Simulation summary

Q: What does r2SCAN meta-GGA give for Hf3ZnAl2 [P4/mmm]?
A: The number of electrons in occupied 5d states per Hf atom is 3.3, the occupied Hf 5d band centre relative to EF is -1.99 eV, the number of electrons in occupied 3d states per Zn atom is 9.9, the occupied Zn 3d band centre relative to EF is -7.38 eV, the number of electrons in occupied 3p states per Al atom is 2.3 and the occupied Al 3p band centre relative to EF is -3.07 eV.

Task: estimate the r2SCAN meta-GGA result for Ba₂LaCu₂TaO₈ [P4/mmm, #123].
Answer: number of electrons in occupied 5p states per Ba atom 5.9, Ba 5p-band center vs. VBM (occupied states) -11.38 eV, number of electrons in occupied 5d states per La atom 1.2, La 5d-band center vs. VBM (occupied states) -3.15 eV, number of electrons in occupied 4f states per La atom 0.3 and La 4f-band center vs. VBM (occupied states) -1.92 eV

Q: What does r2SCAN meta-GGA give for Ca₂Ni₄Ge₃Sb [P4̄m2, #115]?
A: The number of electrons in occupied 5s states per Sb atom is 1.6, the occupied Sb 5s band centre relative to EF is -10.29 eV, the number of electrons in occupied 5p states per Sb atom is 3.7 and the occupied Sb 5p band centre relative to EF is -4.18 eV.

Task: estimate the r2SCAN meta-GGA result for AgMnOTe [P4/nmm, #129].
Answer: number of electrons in occupied 4d states per Ag atom 9.8, occupied Ag 4d band centre relative to EF -4.30 eV, number of electrons in occupied 3d states per Mn atom 5.1, occupied Mn 3d band centre relative to EF -3.41 eV, number of electrons in occupied 2p states per O atom 5.2 and occupied O 2p band centre relative to EF -5.12 eV

Q: What does r2SCAN+U give for CrCmTeO₆ [P3̄1c, #163]?
A: The number of electrons in occupied 3d states per Cr atom is 4.1, the Cr 3d-band center vs. VBM (occupied states) is -1.89 eV, the occupation number n_6d per Cm atom is 1.0, the ε_6d − E_VBM (Cm, occupied states) is -3.80 eV, the occupation number n_5f per Cm atom is 7.1 and the ε_5f − E_VBM (Cm, occupied states) is -1.07 eV.

Task: estimate the r2SCAN meta-GGA result for PrZn₃P₃ [P6₃/mmc, #194].
Answer: number of electrons in occupied 5d states per Pr atom 2.1, number of electrons in occupied 3d states per Zn atom 10, Zn 3d-band center vs. VBM (occupied states) -7.42 eV, number of electrons in occupied 3p states per P atom 4.5 and P 3p-band center vs. VBM (occupied states) -3.01 eV

Task: estimate the r2SCAN meta-GGA result for RbAu₂In₂ [C2/m, #12].
Answer: number of electrons in occupied 4p states per Rb atom 6.0, occupied Rb 4p band centre relative to EF -12.02 eV, number of electrons in occupied 5d states per Au atom 9.7, occupied Au 5d band centre relative to EF -4.58 eV, number of electrons in occupied 5s states per In atom 1.5 and occupied In 5s band centre relative to EF -5.23 eV

Task: estimate the r2SCAN+rVV10 result for YScSe₃ [C2, #5].
Answer: number of electrons in occupied 4d states per Y atom 1.8, number of electrons in occupied 3d states per Sc atom 1.6, number of electrons in occupied 4p states per Se atom 4.7 and Se 4p-band center vs. VBM (occupied states) -2.22 eV

Task: estimate the r2SCAN+rVV10 result for C₉H₁₃N₃OSSn [P2₁, #4].
Answer: number of electrons in occupied 2p states per N atom 3.3, N 2p-band center vs. VBM (occupied states) -4.19 eV, number of electrons in occupied 1s states per H atom 0.6, H 1s-band center vs. VBM (occupied states) -4.86 eV, number of electrons in occupied 5s states per Sn atom 1.0 and Sn 5s-band center vs. VBM (occupied states) -6.75 eV

Task: estimate the r2SCAN meta-GGA result for La6RhPt2 [P21/c].
Answer: number of electrons in occupied 5d states per Pt atom 8.9 and occupied Pt 5d band centre relative to EF -3.59 eV

Q: What does r2SCAN meta-GGA give for ScCrC₂ [P6₃/mmc, #194]?
A: The number of electrons in occupied 3d states per Sc atom is 1.8, the occupied Sc 3d band centre relative to EF is -3.37 eV, the number of electrons in occupied 3d states per Cr atom is 5.0, the occupied Cr 3d band centre relative to EF is -3.04 eV, the number of electrons in occupied 2p states per C atom is 3.3 and the occupied C 2p band centre relative to EF is -5.15 eV.

Task: estimate the r2SCAN meta-GGA result for Ti₂CrIr₂CuAl₂ [P4̄m2, #115].
Answer: number of electrons in occupied 3d states per Ti atom 2.9, occupied Ti 3d band centre relative to EF -2.72 eV, number of electrons in occupied 3d states per Cr atom 5.1, occupied Cr 3d band centre relative to EF -2.64 eV, number of electrons in occupied 5d states per Ir atom 8.0 and occupied Ir 5d band centre relative to EF -3.79 eV

Q: What does r2SCAN meta-GGA give for Ca₂CuAu₃Sn₄ [P4̄m2, #115]?
A: The number of electrons in occupied 5p states per Sn atom is 3.2 and the occupied Sn 5p band centre relative to EF is -3.08 eV.

Q: What does r2SCAN meta-GGA give for La2Mg4NiRh [Amm2]?
A: The number of electrons in occupied 5d states per La atom is 2.7, the occupied La 5d band centre relative to EF is -1.81 eV, the number of electrons in occupied 4f states per La atom is 0.2, the occupied La 4f band centre relative to EF is -1.32 eV, the number of electrons in occupied 3d states per Ni atom is 9.0 and the occupied Ni 3d band centre relative to EF is -1.58 eV.

Q: What does r2SCAN meta-GGA give for Mn3Al5 [I4/mmm]?
A: The number of electrons in occupied 3d states per Mn atom is 5.9, the occupied Mn 3d band centre relative to EF is -2.53 eV, the number of electrons in occupied 3p states per Al atom is 2.4 and the occupied Al 3p band centre relative to EF is -4.21 eV.

Q: What does r2SCAN meta-GGA give for HfVRu₂ [Fm3̄m, #225]?
A: The number of electrons in occupied 5d states per Hf atom is 2.9, the occupied Hf 5d band centre relative to EF is -3.27 eV, the number of electrons in occupied 3d states per V atom is 3.7, the occupied V 3d band centre relative to EF is -2.32 eV, the number of electrons in occupied 4d states per Ru atom is 7.4 and the occupied Ru 4d band centre relative to EF is -3.02 eV.